First-principles data

r2SCAN+rVV10 predicts that HgI6MgTl2 (R3) has an energy above hull (E_hull) of 86 meV/atom, an atomisation energy per atom of 2.28 eV per atom, a ρ_calc of 5.91 g cm⁻³ and a DFT+SOC formation energy of -0.643 eV per atom. r2SCAN+rVV10 predicts that BrCsHg (Fmmm) has an energy above hull (E_hull) of 155 meV/atom, an atomisation energy per atom of 2.22 eV per atom, a ρ_calc of 5.42 g cm⁻³ and a DFT+SOC formation energy of -1.192 eV per atom. r2SCAN+rVV10 predicts that C16H13Cl2FN2OS (P-1) has an energy above hull (E_hull) of 318 meV/atom, an atomisation energy per atom of 4.92 eV per atom and a ρ_calc of 1.60 g cm⁻³. DFT (r2SCAN) predicts that cubic lithium cesium molybdate has an energy above hull (E_hull) of 7 meV/atom, an atomisation energy per atom of 5.07 eV per atom and a ρ_calc of 3.34 g cm⁻³. r2SCAN+U+rVV10 predicts that Cl4F2K2V (C2/m) has an energy above hull (E_hull) of 0.0 meV/atom and a ρ_calc of 2.57 g cm⁻³. r2SCAN+U gives Cr2Li3O6Ti (P-1) an energy above hull (E_hull) of 27 meV/atom and a ρ_calc of 4.15 g cm⁻³. r2SCAN+rVV10 gives AcCe2K3Se6 (C2/m) an energy above hull (E_hull) of 4 meV/atom, an atomisation energy per atom of 4.67 eV per atom, a ρ_calc of 4.74 g cm⁻³ and a DFT+SOC formation energy of -2.045 eV per atom. DFT (r2SCAN) predicts that Li4Se8TmY3 (R-3m) has an energy above hull (E_hull) of 1 meV/atom and a ρ_calc of 4.94 g cm⁻³. r2SCAN+U gives MnO6Ra2Zr (Fm-3m) an energy above hull (E_hull) of 81 meV/atom, a ρ_calc of 8.39 g cm⁻³ and a DFT+SOC formation energy of -2.966 eV per atom. DFT (r2SCAN) predicts that usovite (Al2Ba2CaF14Mg) has an energy above hull (E_hull) of 0.0 meV/atom, an atomisation energy per atom of 5.44 eV per atom and a ρ_calc of 4.26 g cm⁻³. Experiment gives it a density of 4.26 g/cm³ (usovite, calculated from X-ray cell). r2SCAN+rVV10 predicts that bismuth(III) telluride (C2/m) has an energy above hull (E_hull) of 66 meV/atom, an atomisation energy per atom of 2.72 eV per atom, a ρ_calc of 7.68 g cm⁻³ and a DFT+SOC formation energy of -0.138 eV per atom. Experiment gives Bi2Te3 (R-3m) a cohesive energy of 2.34 eV per atom (heats of formation) and a formation enthalpy of -78.2 kJ/mol, or -0.162 eV/atom. Experiment gives Bi2Te3 (tellurobismuthite, R-3m) a density of 7.74 g/cm³. r2SCAN+rVV10 gives C12H12GdNaO12 (C2221) an energy above hull (E_hull) of 136 meV/atom, an atomisation energy per atom of 5.19 eV per atom and a ρ_calc of 2.28 g cm⁻³.